GGA-PBEsol run on sodium vanadium telluride (NaV2Te4) (C2/m), (311) facet finished: surface energy = 0.37 J/m²
r2SCAN+rVV10 run on TiNb3Te3I5 (Cm), (100) surface finished: surface energy = 0.35 J/m²
BLYP run on strontium palladium phosphide (SrPdP) (P2_13), (001) facet, 6.4 Å film (remark: doubtful: it includes the strain energy of another functional's geometry) finished: surface energy = 0.71 J/m²
r2SCAN+rVV10 run on InAsTe3 (P2_1/m), (001) facet finished: surface energy = 0.17 J/m²